[HSEsol] TiVO4 (space group Imm2, #44), (0 1 0) face, 5.6 Å thin film: surface ionization energy = 6.14 eV
[AFQMC on cohesion (with the RPA's size correction)] LiGaSnSe4 (space group I-4, #82): cohesive energy by AFQMC = 3.41 eV per atom, share of the cohesive energy that comes from correlation = 42.8 %
[r²SCAN+rVV10] Ca2(O2)Br3 (space group C2/m, #12): rms displacement along one axis at 298 K (Ca) = 0.137 Å, rms displacement along one axis at 298 K (O) = 0.151 Å, rms displacement along one axis at 298 K (Br) = 0.134 Å
[r²SCAN+SOC] B2O3-II, electrons: highest power factor over relaxation time (with a coefficient of at least 100 microvolt per K, 300 K) = 3.4 ×10¹⁰ W/(m K² s)
[r²SCAN+rVV10] Rb2CuAs (space group Cmcm, #63): energy of formation = -0.41 eV/atom
[r²SCAN+rVV10] Si0.65Al0.13Y0.13B0.09O1.825 glass (remark: a learned potential made the glass): electronic dielectric constant = 2.40, static dielectric constant = 5.82
[DFT (r2SCAN)] ZnPtF6 (space group R-3, #148), at a temperature of 600 K: lattice thermal conductivity (a) = 2.9 W/(m K), lattice thermal conductivity (b) = 2.9 W/(m K), lattice thermal conductivity (c) = 4.1 W/(m K)
[GW (G₀W₀@r²SCAN)] Sr2CaP4 (space group Fdd2): computed least direct gap = 1.88 eV, quasiparticle weight at valence top = 0.75, quasiparticle weight at conduction bottom = 0.77, computed band gap with spin-orbit coupling = 1.72 eV, computed least direct gap with spin-orbit coupling = 1.88 eV